Computed values

compound, symmetry, system, method, remark, result, observed
Cd(CH4N2S)2(SCN)2·2H2O, P-1, holes, r2SCAN with spin–orbit coupling, "The holes are so heavy that they may hop rather than move in bands, which the calculation assumes", largest ratio of power factor to scattering time at 300 K 4.7 ×10¹⁰ W/(m K² s); largest ratio of power factor to scattering time at 600 K 3.7 ×10¹⁰ W/(m K² s); largest ratio of power factor to scattering time at 900 K 3.2 ×10¹⁰ W/(m K² s), -
Li2Mg8Ni, C2/m, -, r²SCAN, -, unscreened Drude plasma energy 5.75 eV; minimum unscreened ħω_p over polarizations 5.47 eV; lowest plasmon frequency 11.12 eV; Q_LSP (−ε′/ε″) at 633 nm 0.98; solar absorptance of an opaque sample 24 %; fraction of daylight transmitted by a 10-nm-thick film 18 %, -
monoclinic Ni6Si5, No. 11, -, r²SCAN, -, average partial charge on nickel by Bader partitioning -0.47 e; average partial charge on silicon by Bader partitioning 0.57 e, -
4H SiC(10-10)/TiO2(110) [P4_2/mnm] interface, -, -, r2SCAN+rVV10, -, work of separation (WoS) 1.54 J m⁻²; shortest interatomic distance across the interface 1.47 Å; interface dipole Δ 0.171 eV, -
cubic TcBe22, No. 227, -, r²SCAN, -, elastic constant C11 338 GPa; elastic constant C12 36.6 GPa; elastic constant C44 167 GPa, -
tetragonal FeRh2Pt, No. 123, -, r²SCAN, -, average partial charge on iron by Bader partitioning 0.88 e; average partial charge on rhodium by Bader partitioning -0.14 e; average partial charge on platinum by Bader partitioning -0.60 e, -
orthorhombic CaPt3O6, No. 65, -, r2SCAN with spin–orbit coupling, "The undoped crystal's own electrons and holes change the coefficient by 10 μV/K or more up to 10¹⁸ per cm³ at 300 K, up to 10²⁰ at 600 K and up to 10²⁰ at 900 K, and the second set's often at heavier doping and lower temperature too. Those values hang on the gap, and on giving electrons and holes the same relaxation time. r2SCAN usually makes a gap too narrow. HSE06 gives these bands a gap of 1.02 eV", intrinsic σ/τ along the a axis at 300 K 0.017 ×10¹⁸ per Ω m s; intrinsic σ/τ along the a axis at 600 K 0.39 ×10¹⁸ per Ω m s; intrinsic σ/τ along the a axis at 900 K 1.1 ×10¹⁸ per Ω m s; undoped electrical conductivity over relaxation time along the b axis at 300 K 0.011 ×10¹⁸ per Ω m s; undoped electrical conductivity over relaxation time along the b axis at 600 K 0.34 ×10¹⁸ per Ω m s; undoped electrical conductivity over relaxation time along the b axis at 900 K 1.3 ×10¹⁸ per Ω m s, -
InGa3As4, P-43m, -, HSE06, -, theoretical energy band gap 1.0 eV, "In0.25Ga0.75As (alloy, F-43m): band gap 1.18 eV (film, strained on GaAs, optical measurement)"